Simulation summary

At the rSCAN level, rock-salt AlP (Fm3̄m) shows a cell volume V (8 atoms) of 127.6 Å³ and a volume per atom of 15.95 Å³. According to MACE-MPA-0 (machine-learned potential), IrB (P6₃/mmc) has a cell volume V (4 atoms) of 42.71 Å³.